First-principles data

Ca5SiO4(AsO4)2 (space group P212121) by r2SCAN + spin-orbit coupling => valence spin splitting 0.00 meV, conduction spin splitting 0.00 meV
C4H7CdN3O6S (space group P-1) by r2SCAN+rVV10 => formation energy -0.73 eV per atom
WRu2Ba4O12 (space group R3m, No. 160) by r2SCAN shifted to the HSE06 gap => calculated onset above band gap 0.25 eV, onset of direct absorption at 10 per μm 2.28 eV, direct absorption at 589 nm 1.1 per μm, efficiency of an ideal solar cell 0.5 μm thick by direct absorption 15.9 %
CrLa6Ge2Se14 (space group P1, No. 1) by r2SCAN+rVV10 => magnetic moment 0.17 μB per atom
Al2Ge9 (space group Pmma, No. 51) by r2SCAN meta-GGA => density 4.88 g/cm³, energy above competing phases 77 meV/atom, cohesive energy 3.75 eV/atom, states at Fermi level 0.16 per eV per atom
GaCdAsS (space group R3m, No. 160) by HSE06 hybrid DFT => electronic permittivity 7.84, refractive index 2.80, birefringence 0.133, reflectance below the gap 0.224, electronic polarisability 15.9 Å³ per formula unit
AlAgS2 (space group P3m1, No. 156) by r2SCAN meta-GGA => bulk modulus 84 GPa
LaCm3O4Br4 (space group Amm2, No. 38) by r2SCAN+rVV10 shifted to the HSE06 gap => refractive index at long wavelengths 2.08, electronic permittivity 4.33, refractive index at 589 nm 2.12, birefringence at long wavelengths 0.059, birefringence at 589 nm 0.062, Abbe number 38
AlNi5Si (space group P4/mmm, No. 123) by r2SCAN meta-GGA => bulk modulus 196 GPa
Ba5Si3(100) slab (space group P4/ncc, No. 130), terminated by Ba over Ba and Si by r2SCAN meta-GGA => tensile surface stress averaged over directions 0.2 N/m
melilite-type ZnBa2Ge2O7, Ni_{Zn} center by HSE06 hybrid DFT => transition level above valence band (+1/0) 1.61 eV, transition level below conduction band (+1/0) 3.43 eV
InNa5F8 (space group R-3m, No. 166), started as C2/m by r2SCAN meta-GGA => median energy of the optical transitions 14.21 eV, energy relative to the R-3m structure 0.00 meV/atom